First-principles data

| Crystal | Space group | Case | Theory | Remark | (+1/-1) transition level above the valence band [eV] | (+1/-1) transition level below the conduction band [eV] |
|---|---|---|---|---|---|---|
| DyMoO4Cl | C2/m | N on O's site, site 8j at 0.2 0.31 0.15 | DD-RSH-CAM | 4f levels left out | 2.41 | 2.83 |